Calculations on monoclinic ReZr8 (space group C2/m) with r2SCAN meta-GGA yield a shear elastic modulus of 41 GPa and an E-modulus of 107 GPa. Calculations on monoclinic TbS2 (space group P2_1/c) with r2SCAN meta-GGA (remark: 4f levels left out) yield an energy above the convex hull of 0.0 meV atom⁻¹ and a ρ of 6.08 g/cc. Calculations on a N substitutional on S in rhombohedral TbKS2 (space group R-3m) with r²SCAN+rVV10 with HSE06 band edges yield a number of unpaired spins in charge state +2 of 1, a number of unpaired spins in charge state +1 of 0.00, a number of unpaired spins in charge state 0 of 1 and a number of unpaired spins in charge state -1 of 0.00. With r2SCAN meta-GGA, we obtain for the Mössbauer signal from 121Sb nuclei in orthorhombic Al3Nb12Sb (space group Pmmm) a chemical isomer shift of antimony with respect to InSb of 3.10 mm/s, an e²qQ for Sb of -0.96 mm/s, an EFG tensor eigenvalue Vzz for Sb of 2.19 ×10²¹ V/m² and a (Vxx − Vyy)/Vzz at the Sb site of 0.07.